Simulation summary

[PBEsol+DMFT] orthorhombic Pd2Ni (Immm): γ = 31.86 mJ/(mol K²)
[PBEsol+DMFT] Ti6O (P-31m), -2% biaxial strain in the (11-20) plane: γ = 14.882 mJ/(mol K²)
[PBEsol+DMFT] trigonal HfRu4VN6 (P3m1): γ = 11.84 mJ/(mol K²)
[PBEsol+DMFT] tetragonal Ni3P2 (P-4m2), +3% axial strain along [100] at fixed cross-section: γ = 10.100 mJ/(mol K²)
[PBEsol+DMFT] rhombohedral MgVN2 (R-3m): γ = 9.280 mJ/(mol K²)
[PBEsol+DMFT] trigonal NbMo3Se7Te (P3m1), +1% (0001) biaxial strain: γ = 8.44 mJ/(mol K²)
[PBEsol+DMFT] orthorhombic VNiSi(010) (Pnma), t_film = 5.3 Å: γ = 13.650 mJ/(mol K²)
[PBEsol+DMFT] L12 PtNi3 (Pm-3m), (111) surface, 6.2 Å film: γ = 113.48 mJ/(mol K²)
[PBEsol+DMFT] monoclinic VMoSe3Te (Cm): γ = 8.046 mJ/(mol K²)
[PBEsol+DMFT] monoclinic Sr2WTiO6 (C2/m), under uniaxial strain of -0.8% in the [100] direction: γ = 8.28 mJ/(mol K²)
[PBEsol+DMFT] orthorhombic HfNb2WSi2 (Fmm2): γ = 7.602 mJ/(mol K²)
[PBEsol+DMFT] hexagonal SrPdSb(11-20) (P-6m2), t_film = 6.8 Å: γ = 7.293 mJ/(mol K²)